First-principles data

Mo<sub>6</sub>MnTe<sub>6</sub> (C2/m, No. 12); r²SCAN+rVV10; E<sub>f</sub>: -0.29 eV per atom
Sr2Ti2Sb2OF2 (I4/mmm); GGA-PBEsol; E<sub>f</sub>: -2.30 eV per atom
ReCu<sub>2</sub>Cl<sub>6</sub> (R-3, No. 148); r²SCAN+rVV10; E<sub>f</sub>: -0.80 eV per atom
Ti4N2AsSb (P-6m2); r²SCAN; E<sub>f</sub>: -1.29 eV per atom
wurtzite-derived ZnSiN<sub>2</sub>; r²SCAN; E<sub>f</sub>: -0.97 eV per atom
ordered BaIn<sub>0.5</sub>Al<sub>3.5</sub> (P-4m2, No. 115); r²SCAN; E<sub>f</sub>: -0.30 eV per atom
Ta4NbW5 (Cmmm); PET-MAD-S 1.6 (machine-learned potential); E<sub>f</sub>: -0.07 eV per atom
LiPaN2 (I41/amd); r²SCAN; E<sub>f</sub>: -1.61 eV per atom